Interstitial N in Sc5SbTe5 [C2/m] was studied in r2SCAN+rVV10, where its lattice volume expansion due to a single nitrogen interstitial equals 16.1 Å³ and its change in total magnetic moment of the cell on adding one N atom equals 0.00 Bohr magnetons.